r²SCAN+rVV10 run on KNb₃O₈ (Cmcm) finished: cell volume V (Z = 4) = 714.7 Å³, volume per atom = 14.89 Å³
HISS run on Cr₇Ge (Pm3̄) finished: cell volume V (Z = 1) = 90.17 Å³
r2SCAN meta-GGA run on wurtsalt ZnZrN2 (P3m1) finished: cell volume V (4 atoms) = 49.12 Å³, volume per atom = 12.28 Å³
r2SCAN meta-GGA run on t-Fe₃B (I4̄) finished: cell volume V = 316.2 Å³, number of formula units Z = 8, volume per atom = 9.880 Å³